Computed values

L12 Co3Ta; DFT (PBE); conventional cell volume 48.25 Å³; number of atoms in the cell 4; volume per atom 12.06 Å³
InCu2Sb in P-6m2; DFT (PBEsol); unit cell volume (4 atoms) 73.15 Å³
Al2Ga2EuO7 in C2/c; PBE+U; cell volume V (Z = 4) 676.8 Å³; volume per atom 14.10 Å³
TiLi8O6 in R-3; PET-MAD-S 1.6+D3(BJ) (machine-learned potential); unit cell volume (hexagonal axes, 45 atoms) 358.2 Å³
Ga2ZnGd9 in Cmmm; SevenNet-0 (machine-learned potential); unit cell volume 687.1 Å³; number of atoms in the cell 24
K2N2Cl in C2/m; vdW-DF3-opt2; volume of the conventional unit cell 227.0 Å³; number of atoms in the cell 10
NiInSn in F-43m; r2SCAN meta-GGA; volume of the unit cell 234.7 Å³; number of atoms in the cell 12
SnKF5 in P4/mmm; r2SCAN+rVV10; volume of the unit cell 124.2 Å³; number of formula units Z 1
CrIn2Cu3O6 in P63/mcm; r2SCAN+U; unit cell volume 307.0 Å³; number of atoms in the cell 24
Zr2CaSr2O7 in I4mm; SevenNet-0 (machine-learned potential); cell volume 363.7 Å³; number of atoms in the cell 24
Ga2CuTa in I4/mmm; r2SCAN meta-GGA; cell volume V 120.6 Å³; number of atoms in the cell 8; volume per atom 15.07 Å³
3R-Ta2CS2 in R-3m; r2SCAN+D3; cell volume (hexagonal axes, Z = 3) 235.3 Å³; volume per atom 15.69 Å³
Pd12NbTaSc2 in I4/mmm; DFT (PBEsol); volume of the unit cell (32 atoms) 483.5 Å³
A15 CoV3; HSE06 hybrid DFT; volume of the unit cell (Z = 2) 96.61 Å³
NbSI2 in C2; DFT-LDA; unit cell volume 467.4 Å³; number of formula units Z 4
Heusler TiRu2Si; HSEsol; unit cell volume 205.3 Å³; number of formula units Z 4
Ba2Pt2RhAuB4 in C222; DFT (PBEsol); unit cell volume (20 atoms) 347.7 Å³
wurtzite LiBr; DFT (PBEsol); unit-cell volume (4 atoms) 97.92 Å³
ScCuCs2I6 in Fm-3m; PET-MAD-S 1.6 (machine-learned potential); unit cell volume (40 atoms) 1557 Å³
MoKCs2F6 in Fm-3m; revTPSS; cell volume (Z = 4) 795.3 Å³
TiZr2HfN2 in Amm2; DFT (PBE); volume of the conventional unit cell 181.1 Å³; number of formula units Z 2
Ni3Ge2 in Pnma; r2SCAN meta-GGA; volume of the unit cell (Z = 4) 249.8 Å³
HfS2Cl2 in C2/m; rev-vdW-DF2; volume of the unit cell (Z = 4) 459.4 Å³; volume per atom 22.97 Å³
CdCl2 in R-3m; PBE+D3(BJ); conventional cell volume (hexagonal axes) 227.1 Å³; number of atoms in the cell 9; volume per atom 25.24 Å³